First-principles data

| crystal | symmetry | functional | unit cell volume [Å³] | number of formula units Z | volume per atom [Å³] |
|---|---|---|---|---|---|
| Al1 Co2 Ta1 | No. 123 | r2SCAN meta-GGA | 50.29 | 1 | 12.57 |